Calculated properties

compound & space group & theory & result \\
\hline
TaNbWC$_{3}$ & Imm2 & PET-OMat-S (machine-learned potential) & volume of the conventional unit cell 132.7 Å³; number of formula units Z 2 \\
LiScCrF$_{6}$ & P2/c & r²SCAN+rVV10 & volume of the conventional unit cell (Z = 2) 203.9 Å³ \\
Rb$_{2}$Pd$_{2}$Pt & R$\bar{3}$m & DFT (r2SCAN) & volume of the conventional unit cell (hexagonal axes) 564.3 Å³; number of formula units Z 3 \\
Ba$_{2}$InAl$_{4}$Ge$_{3}$ & P$\bar{4}$m2 & DFT (r2SCAN) & volume of the conventional unit cell 240.1 Å³; number of atoms in the cell 10; volume per atom 24.01 Å³ \\
YTeS & Cmce & DFT (r2SCAN) & volume of the conventional unit cell 653.0 Å³; number of atoms in the cell 24 \\
Na$_{3}$AcO$_{3}$ & Pm$\bar{3}$m & DFT (r2SCAN) & volume of the conventional unit cell (Z = 1) 124.5 Å³; volume per atom 17.79 Å³ \\
Ga$_{8}$PN$_{5}$As$_{2}$ & Imm2 & MACE-MPA-0 (machine-learned potential) & volume of the conventional unit cell (32 atoms) 495.1 Å³; volume per atom 15.47 Å³ \\
Li$_{7}$Ag$_{32}$AuF$_{40}$ & P1 & DFT (r2SCAN) & volume of the conventional unit cell 1044 Å³; number of formula units Z 1 \\